Calculated properties

Compound, Symmetry, Theory, Result
Au2Ga2Sn, P6_3/mmc, r2SCAN, volume of the unit cell 204.0 Å³; number of atoms in the cell 10
Pd2Ni4ZnCd5, I4/mmm, r2SCAN-L, volume of the unit cell 367.7 Å³; number of formula units Z 2
rhombohedral lanthanum oxyfluoride, R-3m, HSE06, volume of the unit cell (hexagonal axes) 286.0 Å³; number of atoms in the cell 18
LiTi3P4, C2/m, r2SCAN, volume of the unit cell (16 atoms) 256.0 Å³
NbSSe, P-3m1, PBE+D3(BJ), volume of the unit cell 116.6 Å³; number of formula units Z 2
Ta2Be, I4/mcm, r2SCAN, volume of the unit cell 177.0 Å³; number of formula units Z 4
tantalum nitride, P6_3/mmc, r2SCAN+rVV10, volume of the unit cell (Z = 2) 43.00 Å³
CaMgAuAl, C2/m, PBEsol, volume of the unit cell (Z = 4) 345.3 Å³
Mg2NiCu, Fm-3m, vdW-DF-C09, volume of the unit cell (16 atoms) 229.8 Å³
Fe2CuAl2, R-3m, r2SCAN, "volume of the unit cell (hexagonal axes, Z = 3) 187.9 Å³"
MgPd2Cd, P4/mmm, r2SCAN, volume of the unit cell 65.08 Å³; number of atoms in the cell 4
Mg3Cr2Tc3O12, R3, r2SCAN+U, volume of the unit cell (hexagonal axes) 623.4 Å³; number of formula units Z 3
Ga7P2As4Sb, R3m, PBEsol, volume of the unit cell (hexagonal axes) 953.9 Å³; number of formula units Z 3
RbKSi2O5, P2_1/c, r2SCAN, volume of the unit cell (Z = 4) 582.8 Å³; volume per atom 16.19 Å³
Rb2Na2HgAs2, R-3m, HSE06, volume of the unit cell (hexagonal axes) 763.2 Å³; number of atoms in the cell 21
Sr3CaIr, C2/c, r2SCAN+rVV10, volume of the unit cell 1658 Å³; number of atoms in the cell 40
Al3W3Mo2, Cmm2, r2SCAN, volume of the unit cell 248.5 Å³; number of atoms in the cell 16
LuInAl2O6, P4/mmm, rev-vdW-DF2, volume of the unit cell (Z = 1) 99.70 Å³
Al4PAs2Sb, P-4m2, PBEsol, volume of the unit cell 189.3 Å³; number of formula units Z 1
BiScN2, C2/m, PBEsol, volume of the unit cell 221.9 Å³; number of atoms in the cell 16
Hf3Ti6CN2, C2/m, PET-OMat-S (machine-learned potential), volume of the unit cell 363.5 Å³; number of atoms in the cell 24; volume per atom 15.15 Å³
GeBi3SbTe7, P3m1, rev-vdW-DF2, volume of the unit cell 395.2 Å³; number of atoms in the cell 12
BaPtP, P2_13, r2SCAN, volume of the unit cell 283.4 Å³; number of formula units Z 4
Li4MnVO6, C2/c, PBE+U, volume of the unit cell 422.4 Å³; number of formula units Z 4